First-principles data

Task: estimate the r2SCAN result for MnPd5Sb in P4/mmm.
Answer: bandwidth of hyperbolic dispersion 0.00 eV and average interband ε₂ between 800 and 2500 nm 28

Task: estimate the PBEsol result for monoclinic SnMgP2O8 in C2/m.
Answer: lowest zone-center optical phonon frequency (negative if imaginary) 143.4 cm-1, direction-averaged optical dielectric constant 3.107, κ_l,avg (300 K) 6.963 W/mK, orientation-averaged phonon thermal conductivity at 300 K for isotopically pure material 7.045 W/mK and orientationally averaged refractive index in the long-wavelength limit 1.763

Task: estimate the r2SCAN result for orthorhombic Zn5Au7Sc in Imm2.
Answer: Sc 3d projected DOS at the Fermi level (states/eV per Sc atom) 1.06, Au 5d projected DOS at the Fermi level (states/eV per Au atom) 0.069 and Zn 3d projected DOS at the Fermi level (states/eV per Zn atom) 0.007

Task: estimate the r²SCAN+U ΔSCF, scaled to measurement result for CaAl2O4 in P21/m.
Answer: estimated E_abs (Ce³⁺, lowest 4f→5d) 3.23 eV

Q: What does r2SCAN give for K2Mg3H8 in C2/m?
A: The energy above the convex hull is 34 meV atom⁻¹, the cohesive energy per atom is 2.27 eV per atom and the crystallographic density D_x is 1.40 g/cm³.

Q: What does r2SCAN give for tetragonal cesium metatantalate in P4mm (temperature: 300)?
A: The largest eigenvalue of κ_lat (r2SCAN, phonon BTE, T = 300 K) is 5.22 W/mK, the r2SCAN-BTE orientationally averaged lattice thermal conductivity at 300 K in the isotopically pure limit is 4.16 W/mK, the four-phonon scattering rate of heat-carrying phonons normalized to their total rate at 300 K (Boltzmann equation, r2SCAN functional) is 10.3 %, the Λ at κ_cum/κ_L = 0.5 (r2SCAN phonon BTE, 300 K) is 7.4 nm, the BTE-calculated LTC along the a axis at 300 K using r2SCAN is 5.22 W/mK and the κ_lat,b (300 K, BTE, r2SCAN) is 5.22 W/mK.

Task: estimate the r²SCAN+rVV10 result for ReH2Br6 in P21/c.
Answer: CBM effective mass 9.50 m_0

Q: What does HSE06 give for monoclinic Ca3Be2(HPO4)2(PO4)2·4H2O in P21/c?
A: The computed direct band gap is 7.24 eV and the computed band gap with SOC is 7.24 eV.

Q: What does r2SCAN give for rhombohedral CaTiS3O12 in R3c?
A: The electron density-of-states effective mass is 12 m_0, the effective density of states in the conduction band at 300 K is 1.1e+21 cm⁻³, the energy difference between the first and second conduction bands is 0.00 eV, the effective mass (holes) is 11 m_0, the m*_DOS,h is 13 m_0 and the hole effective density of states (Nv) at 300 K is 1.1e+21 cm⁻³.

Task: estimate the PET-OMAD-S (machine-learned potential) result for tetragonal PtSr2H4 in I4/mmm (remark: without LO-TO splitting).
Answer: top zone-centre optical mode 1982 cm-1

Q: What does r2SCAN give for Ag2SiSe3 in Imm2?
A: The lowest zone-center optical phonon frequency (negative if imaginary) is 19.64 cm-1.

Q: What does HSE06 give for the (100) face of tetragonal SnPt4 in I4/m (9.4 Å thin film)?
A: The computed VBM–CBM gap is 0.00 eV.